When Zn₅AuPt₂ (I4/mmm) is calculated with DFT-r2SCAN, the resistivity times mean free path along worst axis is 12.0 ×10⁻¹⁶ Ω m².

When the (211) surface of GaNbCo₂ (P4/mmm) is calculated with r2SCAN+rVV10, the work function is 4.2 eV.

When the (010) surface of V₂Nb₃Te₄ (Cm) (slab: large) is calculated with learned potential, on a structure that it relaxed and DFT didn't, the adsorption energy of H by a learned potential, on a structure that it relaxed and DFT didn't is -1.10 eV.

We ran DFT-r2SCAN on the (11-20) surface of Fe7Co2 (P-3m1) and found that its surface energy is 2.6 J/m².

When SnGa₅Y₃O₁₄ (P321) is calculated with DFT-r2SCAN, the gap slope with pressure is 34.2 meV/GPa, the calculated gap slope with log volume is -5.02 eV, the calculated least direct gap slope with log volume is -4.80 eV and the hydrostatic bulk modulus is 147 GPa.

We ran DFT-r2SCAN on CaIn2P2 (R-3m) and found that its shear modulus (Hill average) is 39.12 GPa, its Young's modulus (Hill average) is 96.48 GPa, its elastic constant C11 is 121.8 GPa, its elastic constant C12 is 29.19 GPa and its elastic constant C13 is 31.73 GPa.

When Ni₂YEuGe₄ (Amm2) is calculated with DFT-r2SCAN, the field gradient Vzz (Eu) is 5.91 ×10²¹ V/m², the field gradient's asymmetry (Eu) is 0.32, the quadrupole coupling size (Eu) is 129 MHz, the highest NQR line (Eu) is 38.0 MHz, the field gradient Vzz (Y) is 2.28 ×10²¹ V/m² and the field gradient's asymmetry (Y) is 0.72.

We ran r2SCAN+rVV10 on P2₁3 RuSi(110) on a C2/c Nb₂O₅(001) substrate and found that its work of separation is 1.08 J/m², its shortest distance across is 1.70 Å and its interface dipole is 0.0830 eV.

When Pmc21 ScAlN2(010) [wurtzite (10-10)] on P4/mbm RbAlF4(001) is calculated with r2SCAN+rVV10, the work of separation is 0.38 J/m², the shortest distance across is 2.77 Å and the interface dipole is 1.56 eV.

When linarite (PbCuSO₆H₂) is calculated with r2SCAN+rVV10, the rms displacement at 298 K (Pb, a) is 0.132 Å, the rms displacement at 298 K (Pb, b) is 0.140 Å, the rms displacement at 298 K (Pb, c) is 0.104 Å, the rms displacement at 298 K (Cu, a) is 0.097 Å, the rms displacement at 298 K (Cu, b) is 0.084 Å and the rms displacement at 298 K (Cu, c) is 0.111 Å.

We ran optB86b-vdW on Y3CoNi2 (P4/mmm) and found that its net moment is 0.1 μB per atom.

When orthorhombic TiEu₂O₅ is calculated with DFT-r2SCAN, the bulk over shear modulus is 2.23, the longitudinal sound speed is 5.85 km/s, the transverse sound speed is 3.10 km/s, the mean sound speed is 3.46 km/s, the Debye temperature is 427 K and the minimum lattice thermal conductivity is 1.1 W/(m K).